First-principles data

Within r2SCAN+rVV10, the V3(P2S6)2(101) surface (space group C2) (terminated by 2 P, with 2 S beneath) is found to have a work function of 5.98 eV.
CaH2P4O12 (space group P21/c) was studied in DFT (r2SCAN), where its mean Bader basin volume (Ca) equals 12.0 Å³, its mean Bader basin volume (H) equals 1.2 Å³, its mean Bader basin volume (P) equals 2.9 Å³ and its mean Bader basin volume (O) equals 17.5 Å³.
Within DFT (r2SCAN), OsPt4 (space group I4/m) is found to have a lowest optical phonon at the zone centre (negative if imaginary) of 115.5 cm⁻¹.
Within DFT (r2SCAN), KTl2AlF6 (space group Fm-3m) is found to have an electron density of states mass of 1.2 m_e, an effective density of conduction states at 300 K of 3.3e+19 per cm³, a distance to the next conduction band of 0.97 eV, a hole mass of 1.4 m_e, a hole density of states mass of 3.8 m_e and an effective density of valence states at 300 K of 1.9e+20 per cm³.
Within DFT-PBEsol, Li2ScGaSe2Te2 (space group P1) is found to have a formation energy of -0.91 eV per atom.
Within r2SCAN+rVV10, Sn2Se3S (space group Pm) (at 600 K) is found to have a cubic forces at classical thermal displacements percent of harmonic of 23, a four phonon percent of heat carrying phonons scattering of 9 and a tunnelling percent of conductivity of 5.
Within DD-RSH-CAM, the point defect Sn_Ti in PZT 50/50 (Pb2ZrTiO6) (space group R3m) is found to have a zero phonon line (electron capture at charge +1) of 4.15 eV, a relaxation energy (electron capture at charge +1) of 0.91 eV, a mean phonon energy (electron capture at charge +1) of 46 meV, a lower bound on the Huang Rhys factor (electron capture at charge +1) of 19.9, a classical barrier to nonradiative capture (electron capture at charge +1) of 2.87 eV and an emission peak if radiative (electron capture at charge +1) of 3.24 eV.
Within DFT (r2SCAN), CaGe2VO6 (space group C2/c) is found to have a Neel temperature of 86 K, a mean field temperature of 340 K, a Curie Weiss temperature of -345 K, a magnon bandwidth of 60 meV, a fastest magnon speed of 24 km/s and a slowest magnon speed of 8.3 km/s.